V₂Si₂O₇ [#2]; HSE; free path beyond which half of the heat is carried at 300 K by the Boltzmann equation in HSE06: 20.5 nm; share of the heat-carrying phonons' scattering that is by four-phonon collisions at 300 K by the Boltzmann equation in HSE06: 15.2 %
CaCuF₄ [#140]; HSE; free path beyond which half of the heat is carried at 300 K by the Boltzmann equation in HSE06: 22.1 nm; share of the heat-carrying phonons' scattering that is by four-phonon collisions at 300 K by the Boltzmann equation in HSE06: 10.0 %
GeV₂O₆ [#2]; HSE; free path beyond which half of the heat is carried at 300 K by the Boltzmann equation in HSE06: 33.0 nm; share of the heat-carrying phonons' scattering that is by four-phonon collisions at 300 K by the Boltzmann equation in HSE06: 5.1 %; rise in the lattice thermal conductivity in HSE06 at 300 K with one isotope of each element: 0.7 %